DFT results

Calculations on BaSr6Ca6 (P6/mmm) with r2SCAN meta-GGA yield a magnetization M of 0.00 μB per atom.
With r2SCAN meta-GGA, we obtain for monoclinic Pd6Au2Bi (C2/m) a lightness (L*) of 84, a CIELAB a* of 0.00, a b* of 6 and a metric chroma C*_ab of 6.
Calculations on Zn8Al8BiAs7S8 (Cm) with r2SCANh yield an E_f of -0.78 eV atom⁻¹.
Calculations on tetragonal La2SbP (P4/mmm) with r2SCAN+rVV10 yield a calculated bandgap energy of 0.00 eV.